Calculated properties

At the r²SCAN+rVV10 level, MgV2O6 (001) covered by BaAgP (10-10) shows a work of separation of 1.08 J/m², a shortest distance across of 2.23 Å and an interface dipole of -0.63 eV.

At the r²SCAN+rVV10 level, C2/c Cu6Sn5(001) on Fm-3m CoSi2(110) shows a work of separation of 2.36 J/m², a shortest distance across of 2.30 Å and a contact potential of -0.525 eV.

At the r²SCAN+rVV10 level, R-3m PdCoO2(0001) on Pnma TiSi(110), fit 3 shows a work of separation of 4.80 J/m², a shortest distance across of 2.25 Å and a contact potential of 0.447 eV.

At the r²SCAN+rVV10 level, MgV2O6 (10-1) covered by GeS (100) shows a work of separation of 0.45 J/m², a shortest distance across of 2.76 Å and an interface dipole of -0.35 eV.

According to r²SCAN+rVV10, In (101) on top of B-terminated aluminium diboride-structured TaB2 (0001) has a work of separation of 1.70 J/m², a work of adhesion (at most twice the metal's surface energy) of 1.03 J/m², a contact angle of 0 degrees and a spacing of 2.42 Å.

At the r²SCAN+rVV10 level, VIr3 (111) covered by Pd (111) shows a work of separation of 4.74 J/m², a shortest distance across of 2.69 Å and a contact potential of -0.10 eV.

At the r²SCAN+rVV10 level, MgGeP2 (110) covered by AgGaSe2 (110) shows a work of separation of 1.40 J/m², a shortest distance across of 2.31 Å and an interface dipole of 0.23 eV.

At the r²SCAN+rVV10 level, Cmcm InPO4(011) on Fm-3m PbTe(100) shows a work of separation of 0.461 J/m², a shortest distance across of 2.45 Å and an interface dipole of 1.00 eV.

At the r²SCAN+rVV10 level, AgAlTe2 (101) covered by CsCuO (110) shows a work of separation of 0.38 J/m², a shortest distance across of 2.19 Å and an interface dipole of -1.72 eV.

At the r²SCAN+rVV10 level, I-42d AgGaSe2(103) on I-42d CuGaTe2(103) shows a work of separation of 1.30 J/m², a shortest distance across of 2.43 Å and an interface dipole of 0.65 eV.

According to r²SCAN+rVV10, Rb2HgO2 (101) covered by V2MoO8 (010) has a work of separation of 1.24 J/m² and a shortest distance across of 1.76 Å.

At the r²SCAN+rVV10 level, cubic GaN (110) covered by PbSe (110) shows a work of separation of 1.23 J/m², a shortest distance across of 2.43 Å and an interface dipole of -0.391 eV.

At the r²SCAN+rVV10 level, Fm-3m Ag(100) on Fm-3m RbF(100), fit 2 (remark: this method failed a lab check: work of separation) shows a work of separation of 0.302 J/m².

According to r²SCAN+rVV10, WSe2 (0001) covered by ScAl3 (111) (remark: this method failed a lab check: work of separation) has a work of separation of 0.38 J/m².

According to r²SCAN+rVV10, Pnma NiSi(111) on Pnma SnSe(100) (remark: this method failed a lab check: work of separation) has a work of separation of 1.40 J/m².

According to r²SCAN+rVV10, WSe2 (0001) covered by HgCdO2 (010) has a work of separation of 0.400 J/m², a shortest distance across of 3.04 Å and an interface dipole of 0.216 eV.

According to r²SCAN+rVV10, Ti9Se2 (010) covered by Al (111) has a work of separation of 2.07 J/m², a shortest distance across of 2.67 Å and a contact potential of 0.128 eV.

At the r²SCAN+rVV10 level, Fm-3m Co(100) on Amm2 BaTiO3(100) (remark: this method failed a lab check: work of separation) shows a work of separation of 2.00 J/m².

At the r²SCAN+rVV10 level, Pb (111) on top of V-terminated cubic perovskite-structured SrVO3 (001) shows a work of separation of 0.66 J/m², a work of adhesion (at most twice the metal's surface energy) of 0.66 J/m², a contact angle of 66 degrees and a spacing of 2.80 Å.

According to r²SCAN+rVV10, Im-3m Li(110) on P63/mmc Ta2AlC(0001) has a work of separation of 2.30 J/m², a shortest distance across of 2.82 Å and a contact potential of -1.92 eV.

According to r²SCAN+rVV10, Sc2Te3 (001) covered by CoSi2 (111) (remark: this method failed a lab check: work of separation) has a work of separation of 0.867 J/m².

According to r²SCAN+rVV10, I41md NbP(103) on Fm-3m CaS(100), fit 2 (remark: this method failed a lab check: work of separation) has a work of separation of 0.566 J/m².

At the r²SCAN+rVV10 level, SnO2 (100) covered by RbLaO2 (10-14) shows a work of separation of 0.481 J/m², a shortest distance across of 2.78 Å and an interface dipole of -2.18 eV.

At the r²SCAN+rVV10 level, cubic BN (111)B covered by Te4O9 (0001) shows a work of separation of 1.38 J/m², a shortest distance across of 1.31 Å and an interface dipole of 0.42 eV.